According to r2SCAN+U, LiSrCoO₃ (space group P4/mmm, #123) has a highest magnetic moment on any atom of 2.21 μB, a spontaneous magnetization of 0.08 T, a spin polarization ratio at the Fermi energy (absolute value) of 25 % and an energetic preference for ferromagnetism over the lowest-lying alternative ordering of -6.6 meV per magnetic atom.
According to HSE06+D3, PdZrCl₆ (space group P-1, #2) has a magnetic moment per atom of 0.00 Bohr magnetons per atom.
According to PBE+D3(BJ), rocksalt NaCl (-0.8% uniaxial strain along [110]) has a calculated bandgap energy of 5.09 eV. As measured, unstrained NaCl (rock salt, Fm-3m) has a band gap of 8.75 eV (mostly low-temperature values).
According to r²SCAN, Si5GeN8 (space group Cc) (+4.5% shear strain between [001] and [010]) (remark: doubtful) has a direction-averaged hole mass mh (harmonic mean) of 1.389 m₀.
At the r²SCAN level, Ba2Y6Mg7 (space group I4/mmm) shows a mass density of 3.45 g/cm3, an E_coh of 2.80 eV per atom and an electronic DOS g(EF) of 0.849 per eV per atom.
At the GGA-PBEsol level, Na₂FCl (space group P4/mmm, #123) (remark: doubtful) shows a direction-averaged hole mass mh (harmonic mean) of 1.905 m₀.
According to r²SCAN, Cs₃Br₂Cl₃ (space group P4/mmm, #123) has a mass density of 3.12 g/cm3, a formation energy ΔEcp relative to the most competing phases of 21 meV atom⁻¹ and an E_coh of 2.78 eV per atom.
According to r2SCAN+rVV10, BaMgSnS₄ (space group I-4, #82) has a magnetic moment per atom of 0.00 Bohr magnetons per atom.